Simulation summary

r2SCAN+rVV10 shifted to the HSE06 gap predicts that C12H8Br2CoN4 [P-1, No. 2] has an optical absorption edge at 1 μm⁻¹ (direct transitions only) of 3.38 eV, a theoretical absorption onset energy minus bandgap of 0.56 eV, an optical absorption edge at 10 μm⁻¹ (direct transitions only) of 4.76 eV, a direct-transition absorption coefficient α(589 nm) of 0.00 per μm and an ideal solar conversion efficiency of a 0.5 micron thick PV cell without phonon-assisted absorption of 1.3 %.